Computed values

AlGa5PAs5 (Pm) was studied in GFN1-xTB (tight binding), where its volume of the unit cell (12 atoms) equals 280.9 Å³.
Within BEEF-vdW, ZrTiTe4 (P2/m) is found to have a unit cell volume of 181.2 Å³ and a number of formula units Z of 1.
Within HSE, rhombohedral double perovskite BiBa2SbO6 is found to have a conventional cell volume (hexagonal axes, Z = 3) of 468.9 Å³.
Within r²SCAN, Ce3CuS6 (Cmc21) is found to have a unit cell volume of 931.6 Å³ and a number of formula units Z of 4.
AlZn2Ca4 (R-3m) was studied in HSE, where its unit cell volume (hexagonal axes, Z = 3) equals 610.2 Å³.
Ca2La2Ir (P4/mmm) was studied in r2SCAN+SOC, where its unit cell volume (Z = 1) equals 185.3 Å³.
YOS (P-3m1) was studied in r2SCAN+rVV10, where its unit cell volume equals 106.6 Å³ and its number of atoms in the cell equals 6.
Within r2SCAN+rVV10, Cs3Ni2I7 (Cm) is found to have a volume of the unit cell of 1198 Å³ and a number of formula units Z of 2.
Zr4PtGa (I422) was studied in HSE12s, where its volume of the conventional unit cell (12 atoms) equals 243.1 Å³.
Within PET-OMAD-S (machine-learned potential), PtIrW2 (Pmm2) is found to have a unit cell volume (4 atoms) of 59.51 Å³.
Rb2TeBr3Cl3 (Cm) was studied in DFT-LDA, where its unit cell volume equals 535.6 Å³, its number of formula units Z equals 2 and its volume per atom equals 29.76 Å³.
MgPb3S4 (C2/m) was studied in SevenNet-l3i5 (machine-learned potential), where its volume of the unit cell (16 atoms) equals 398.9 Å³ and its volume per atom equals 24.93 Å³.
BaPtWO6 (P312) was studied in MS1, where its unit-cell volume equals 140.0 Å³ and its number of atoms in the cell equals 9.
Within r2SCAN+rVV10, InHg (R-3m) is found to have a conventional cell volume (hexagonal axes, Z = 3) of 149.1 Å³.
Within HSE, Ga5N2P2As (Imm2) is found to have a unit cell volume of 333.4 Å³ and a number of atoms in the cell of 20.
Ga2Ru2LaC (P4/mmm) was studied in r²SCAN, where its volume of the unit cell (Z = 1) equals 96.42 Å³.
germanium disulphide (GeS2) (P4_2/nmc) was studied in r2SCAN+rVV10, where its unit cell volume equals 133.0 Å³ and its number of atoms in the cell equals 6.
Within r²SCAN, anatase (titanium(IV) oxide) is found to have a unit cell volume (12 atoms) of 136.8 Å³.
Within r2SCAN+U+rVV10, CuCaO2 (Cmmm) is found to have a volume of the unit cell (Z = 4) of 185.8 Å³.
Within r2SCAN+rVV10, Cs2LiScI6 (P-3m1) is found to have a unit cell volume (10 atoms) of 396.9 Å³.
WSi (P4/nmm) was studied in r²SCAN, where its cell volume (Z = 2) equals 55.96 Å³ and its volume per atom equals 13.99 Å³.
Within PET-MAD-S 1.6 (machine-learned potential), B4AlSb2PAs2 (Imm2) is found to have a volume of the unit cell of 333.2 Å³ and a number of formula units Z of 2.
strontium disulfide (SrS2) (I4/mcm) was studied in DFT-LDA, where its volume of the unit cell (Z = 4) equals 268.3 Å³.
FeKBr3 (Pnma) was studied in r2SCAN+U+rVV10, where its volume of the conventional unit cell equals 544.6 Å³ and its number of atoms in the cell equals 20.